Formula; Symmetry; Theory; Result
LuRbSTe₂Zn; Cmcm; r2SCAN+rVV10; "principal component of the electric field gradient at the rubidium site 2.82 ×10²¹ V/m²; EFG asymmetry parameter η at the Rb site 0.44; modulus of the rubidium nuclear quadrupole coupling e²Qq/h 9.10 MHz; position of the highest-frequency peak in the rubidium NQR spectrum 4.69 MHz; principal component of the electric field gradient at the lutetium site 6.11 ×10²¹ V/m²; EFG asymmetry parameter η at the Lu site 0.77"
As₃CuLa₂Ni₄; P4̄m2; r2SCAN meta-GGA; "principal component of the electric field gradient at the lanthanum site -0.62 ×10²¹ V/m²; EFG asymmetry parameter η at the La site 0.43; modulus of the lanthanum nuclear quadrupole coupling e²Qq/h 3.09 MHz; position of the highest-frequency peak in the lanthanum NQR spectrum 0.650 MHz; principal component of the electric field gradient at the copper site 3.00 ×10²¹ V/m²; EFG asymmetry parameter η at the Cu site 0.00"
LaO₈Sr₃Ti₂; P1; r2SCAN+U; "principal component of the electric field gradient at the lanthanum site -12.6 ×10²¹ V/m²; EFG asymmetry parameter η at the La site 0.30; modulus of the lanthanum nuclear quadrupole coupling e²Qq/h 62.6 MHz; position of the highest-frequency peak in the lanthanum NQR spectrum 13.3 MHz"
Al₄GaPt₃Sr₂; P4̄m2; r2SCAN meta-GGA; "principal component of the electric field gradient at the strontium site 2.84 ×10²¹ V/m²; EFG asymmetry parameter η at the Sr site 0.62; modulus of the strontium nuclear quadrupole coupling e²Qq/h 20.9 MHz; position of the highest-frequency peak in the strontium NQR spectrum 3.38 MHz; principal component of the electric field gradient at the gallium site -7.01 ×10²¹ V/m²; EFG asymmetry parameter η at the Ga site 0.00"
RhTi; Cmmm; r2SCAN meta-GGA; "principal component of the electric field gradient at the titanium site -0.97 ×10²¹ V/m²; EFG asymmetry parameter η at the Ti site 0.22; modulus of the titanium nuclear quadrupole coupling e²Qq/h 5.77 MHz; position of the highest-frequency peak in the titanium NQR spectrum 1.23 MHz; principal component of the electric field gradient at the rhodium site 2.09 ×10²¹ V/m²; EFG asymmetry parameter η at the Rh site 0.96"
AlLaMgPt; Cmc2₁; r2SCAN meta-GGA; "principal component of the electric field gradient at the lanthanum site 11.7 ×10²¹ V/m²; modulus of the lanthanum nuclear quadrupole coupling e²Qq/h 58.5 MHz; position of the highest-frequency peak in the lanthanum NQR spectrum 12.5 MHz; principal component of the electric field gradient at the magnesium site 1.18 ×10²¹ V/m²; EFG asymmetry parameter η at the Mg site 0.23"
C17H19NO2S; Cc; r2SCAN+rVV10; "principal component of the electric field gradient at the nitrogen site -3.53 ×10²¹ V/m²; EFG asymmetry parameter η at the N site 0.75; modulus of the nitrogen nuclear quadrupole coupling e²Qq/h 1.74 MHz; position of the highest-frequency peak in the nitrogen NQR spectrum 1.63 MHz; principal component of the electric field gradient at the sulfur site 17.7 ×10²¹ V/m²; EFG asymmetry parameter η at the S site 0.82"
Cs₂Cu₂Se₄Th; C2/m; r2SCAN+rVV10; "principal component of the electric field gradient at the cesium site -8.25 ×10²¹ V/m²; EFG asymmetry parameter η at the Cs site 0.02; modulus of the cesium nuclear quadrupole coupling e²Qq/h 0.684 MHz; position of the highest-frequency peak in the cesium NQR spectrum 0.147 MHz; principal component of the electric field gradient at the copper site -1.40 ×10²¹ V/m²; EFG asymmetry parameter η at the Cu site 0.91"
BaPtSb; I4₁md; r2SCAN+rVV10; "principal component of the electric field gradient at the barium site -1.87 ×10²¹ V/m²; EFG asymmetry parameter η at the Ba site 0.74; modulus of the barium nuclear quadrupole coupling e²Qq/h 10.7 MHz; position of the highest-frequency peak in the barium NQR spectrum 5.80 MHz; principal component of the electric field gradient at the antimony site -10.6 ×10²¹ V/m²; EFG asymmetry parameter η at the Sb site 0.29"
Al₃BaPt₂; Cmcm; r2SCAN meta-GGA; "principal component of the electric field gradient at the barium site -11.7 ×10²¹ V/m²; EFG asymmetry parameter η at the Ba site 0.51; modulus of the barium nuclear quadrupole coupling e²Qq/h 66.5 MHz; position of the highest-frequency peak in the barium NQR spectrum 34.7 MHz"
Ga₄MgZn; P1̄; r2SCAN meta-GGA; "principal component of the electric field gradient at the magnesium site -1.04 ×10²¹ V/m²; EFG asymmetry parameter η at the Mg site 0.53; modulus of the magnesium nuclear quadrupole coupling e²Qq/h 5.03 MHz; position of the highest-frequency peak in the magnesium NQR spectrum 1.44 MHz; principal component of the electric field gradient at the zinc site -3.65 ×10²¹ V/m²; EFG asymmetry parameter η at the Zn site 0.52"
YSc2AgO; P4/mmm; r2SCAN meta-GGA; "principal component of the electric field gradient at the scandium site -1.92 ×10²¹ V/m²; EFG asymmetry parameter η at the Sc site 0.76; modulus of the scandium nuclear quadrupole coupling e²Qq/h 10.2 MHz; position of the highest-frequency peak in the scandium NQR spectrum 2.06 MHz; principal component of the electric field gradient at the silver site -1.72 ×10²¹ V/m²; EFG asymmetry parameter η at the Ag site 0.00"
AgHI; C2/m; r2SCAN+rVV10; "principal component of the electric field gradient at the iodine site 19.4 ×10²¹ V/m²; EFG asymmetry parameter η at the I site 0.01; modulus of the iodine nuclear quadrupole coupling e²Qq/h 323 MHz; position of the highest-frequency peak in the iodine NQR spectrum 96.8 MHz"
Hf₈In; I4/mmm; r2SCAN meta-GGA; "principal component of the electric field gradient at the indium site -3.32 ×10²¹ V/m²; EFG asymmetry parameter η at the In site 0.00; modulus of the indium nuclear quadrupole coupling e²Qq/h 61.9 MHz; position of the highest-frequency peak in the indium NQR spectrum 10.3 MHz"
olivine-type Ca₂S₄Si; -; r2SCAN meta-GGA; "principal component of the electric field gradient at the silicon site -0.64 ×10²¹ V/m²; EFG asymmetry parameter η at the Si site 0.39"
Ba₂La₃Sn₄; P2₁/c; r2SCAN meta-GGA; "principal component of the electric field gradient at the barium site 7.60 ×10²¹ V/m²; EFG asymmetry parameter η at the Ba site 0.37; modulus of the barium nuclear quadrupole coupling e²Qq/h 43.4 MHz; position of the highest-frequency peak in the barium NQR spectrum 22.2 MHz"